First-principles data

Formula & Space group & Functional & Result \\
\hline
Cd1 Zr2 & #139 & r2SCAN & unit-cell volume 133.5 Å³; number of atoms in the cell 6; volume per atom 22.25 Å³ \\
Rb2B3C22 & P-62m & r2SCAN & cell volume V (Z = 2) 802.4 Å³ \\